With PBE0, we obtain for the strontium-scandium pair (Sr(Hf)–Sc(Hf)) in ordered Hf0.5Zr0.5O2 in Pc (atomically ordered alloy) a binding energy (positive if they attract) (Sc_Hf(0) + Sr_Hf(0) → Sc_Hf–Sr_Hf(0)) of 0.72 eV, a binding energy (positive if they attract) (Sc_Hf(-1) + Sr_Hf(0) → Sc_Hf–Sr_Hf(-1)) of 0.57 eV and a binding energy (positive if they attract) (Sc_Hf(-1) + Sr_Hf(-2) → Sc_Hf–Sr_Hf(-3)) of -0.26 eV.
Calculations on Ti2CrIr in P4/mmm with DFT (r2SCAN) yield a field gradient Vzz (Ti) of -0.15 ×10²¹ V/m², a field gradient's asymmetry (Ti) of 0.00, a quadrupole coupling size (Ti) of 0.874 MHz, a highest NQR line (Ti) of 0.187 MHz, a field gradient Vzz (Cr) of 4.11 ×10²¹ V/m² and a field gradient's asymmetry (Cr) of 0.00.